* MnTiSrBaSe$_6$ (P3m1): PET-OMat-S (machine-learned potential) (remark: doubtful: the cell and its end members may not have kept one structure) mixing energy relative to Ba$_2$TiMnSe$_6$ and Sr$_2$TiMnSe$_6$ in the P-3m1 structure 1.669 meV per atom